holmium ferrite (#62) by RPBE -> unit cell volume (20 atoms) 233.4 Å³
Al2GaP3 (#9) by GFN1-xTB (tight binding) -> cell volume (Z = 4) 522.1 Å³
Sn6Ru5Fe (#12) by SevenNet-l3i5 (machine-learned potential) -> cell volume 470.8 Å³, number of atoms in the cell 24, volume per atom 19.62 Å³
Mn3Cs2S4 (#72) by r2SCAN+rVV10 -> cell volume V (36 atoms) 927.7 Å³
NiAgSb2 (#164) by PBE -> unit cell volume 84.35 Å³, number of atoms in the cell 4, volume per atom 21.09 Å³
WMoSeS3 (#8) by PET-OMAD-S+D3(BJ) (machine-learned potential) -> unit cell volume 408.3 Å³, number of formula units Z 4
WHfK2O6 (#225) by LAK -> unit-cell volume (40 atoms) 522.5 Å³
AcRbS2 (#166) by r2SCAN+rVV10 -> unit cell volume (hexagonal axes, Z = 3) 389.8 Å³, volume per atom 32.48 Å³
BiSbSeTe2 (#160) by PBE+D3(BJ) -> unit cell volume (hexagonal axes, 15 atoms) 457.8 Å³
TaLaMg2O6 (#148) by PW91 -> unit-cell volume (hexagonal axes) 396.9 Å³, number of atoms in the cell 30
Pr5Si3 (#140) by r2SCAN -> unit-cell volume (32 atoms) 876.2 Å³, volume per atom 27.38 Å³
Ni3Sn (I4/mmm) by CHGNet 0.3.0 (machine-learned potential) -> conventional cell volume (8 atoms) 102.8 Å³
manganous sulfide (#166) by PBEsol+U -> unit cell volume (hexagonal axes) 104.2 Å³, number of formula units Z 3
Au7Cu2 (#162) by PET-OMat-S (machine-learned potential) -> unit cell volume 150.9 Å³, number of atoms in the cell 9
Y3La2SbO8I2 (#107) by r2SCAN -> conventional cell volume 603.1 Å³, number of formula units Z 2
CuAg2FrS2 (#12) by r2SCAN -> unit-cell volume (12 atoms) 372.7 Å³, volume per atom 31.06 Å³